Computed values

We ran r2SCAN+rVV10 on MgSO4·5H2O (P-1) and found that its splitting of the top two valence bands is 0.00 eV.

When Al1 Cu1 Ge1 S4 (I-4) is calculated with DFT-r2SCAN, the splitting of the top two valence bands is 0.00 eV.

When Rb2CdGeCl6 (Fm-3m) is calculated with r2SCAN+rVV10, the splitting of the top two valence bands is 1.62 eV.

We ran DFT-r2SCAN on B2 Mg1 O5 Sr1 (P21/c) and found that its splitting of the top two valence bands is 0.00 eV.

When Ho1 K3 Pr2 Te6 (C2/m) is calculated with r2SCAN+rVV10, the splitting of the top two valence bands is 0.00 eV.

When Ba3 Ge1 N1 (C2/m) is calculated with r2SCAN+rVV10, the splitting of the top two valence bands is 0.47 eV.

When Br2 Ca1 Cs1 I1 (I4/mcm) is calculated with r2SCAN+rVV10, the splitting of the top two valence bands is 0.00 eV.

We ran r2SCAN+rVV10 on Ag1 Dy1 Te2 (P-421m) and found that its splitting of the top two valence bands is 0.14 eV.

When Bi1 In1 S5 Sr2 (Cmc21) is calculated with r2SCAN+rVV10, the splitting of the top two valence bands is 0.31 eV.

We ran r2SCAN+rVV10 on Cs2 Mo2 O7 (C2/m) and found that its splitting of the top two valence bands is 0.20 eV.

We ran r2SCAN+rVV10 on Cs3Rb2NaCl6 (C2/m) and found that its splitting of the top two valence bands is 0.00 eV.

We ran DFT-r2SCAN on C1 N2 Nd2 O2 (P-3m1) and found that its splitting of the top two valence bands is 0.00 eV.

When Bi3ScS6 (P21/m) is calculated with r2SCAN+rVV10, the splitting of the top two valence bands is 0.19 eV.

We ran r2SCAN+rVV10 on C4H10ClN (Pnma) and found that its splitting of the top two valence bands is 0.00 eV.

When As1 Pb1 Rb1 (P3m1) is calculated with r2SCAN+rVV10, the splitting of the top two valence bands is 0.54 eV.

When Rb1 S3 Si1 Tl1 (C2/m) is calculated with r2SCAN+rVV10, the splitting of the top two valence bands is 0.20 eV.